HSE06 run on LaCoP (I4₁md, No. 109) finished: calculated band gap = 0.00 eV
r2SCAN+rVV10 with HSE06 band edges run on InAlSb₂ (P4̄m2, No. 115), In-site Cr, in the growth that favours it most finished: formation energy with Fermi level in mid gap = 1.27 eV
r2SCAN+rVV10 run on MgBr₂·6H₂O (C2/m, No. 12) finished: volume = 10.6 Å³/atom
r2SCAN run on Ca2Ir4AlSi3 (P-4m2) finished: mean Bader charge (Ca) = 1.43 e, mean Bader charge (Ir) = -2.01 e, mean Bader charge (Al) = 2.03 e, mean Bader charge (Si) = 1.05 e